compound	space group	system	functional	remark	result	measured
Pd3NiSi4 (palladium nickel silicide)	Pm	point defect Ga_Si (site 2 of 4), 1-in-16 replacement	LDA	doubtful: it includes the strain energy of another functional's geometry	substitutional energy -0.15 eV	-
amorphous Si3N4	-	interstitial Cl	HSE06	this method missed its lab check in oxides; a learned potential made the glass; only 2 of 6 sites gave a value	standard deviation of the site distribution of vertical levels for the +1 to 0 transition, referenced to the valence band top 0.31 eV	-
melilite-type Ba2Ge2O7Zn	-	-	r²SCAN shifted to the HSE06 gap	-	index of refraction at 589 nm for light polarized perpendicular to the c-axis 1.75; refractive index along the c axis at 589 nm 1.78	refractive index = 1.752 (at 589 nm, middle principal value), refractive index = 1.764 (at 589 nm, greatest principal value)
CsMg2Cd2P3 (cesium magnesium cadmium phosphide)	P4mm	at the lattice parameters of CsMg2Cd2As3	HSE06	-	calculated lowest direct band-gap energy E_dir 1.821 eV	-
CaAgSbTe3	P21/m	Li on Ca's site, in the growth that favours it most	r²SCAN+rVV10 with HSE06 band edges	-	formation energy (E_F = E_g/2) -0.20 eV	-
La2Mg4RhAg intermetallic	Amm2	-	r²SCAN	-	La 5d PDOS per atom integrated over occupied states 2.7; centre of gravity of the occupied La 5d states with respect to the Fermi energy -1.67 eV; La 4f PDOS per atom integrated over occupied states 0.2; centre of gravity of the occupied La 4f states with respect to the Fermi energy -1.39 eV; Rh 4d PDOS per atom integrated over occupied states 8.7; centre of gravity of the occupied Rh 4d states with respect to the Fermi energy -2.29 eV	-
Sr2AlRhO6 (strontium aluminum rhodium oxide)	Fm-3m	(210)-oriented surface	GGA-PBEsol	-	surface energy 1.45 J m-2	-
delta-GeS2	-	point defect S_Ge	r²SCAN+rVV10 with HSE06 band edges	-	full width at half maximum of the emission band at 300 K for hole capture at charge -1 0.46 eV	-